compound  method  RMS displacement of O along one axis at 298 K (r2SCAN+U) [Å]  average phonon frequency of O (r2SCAN+U) [cm-1]
garnet-type Cr₂Mn₃Ge₃O₁₂  harmonic phonons (r2SCAN+U, with PBEsol+U's Born charges)  0.082  464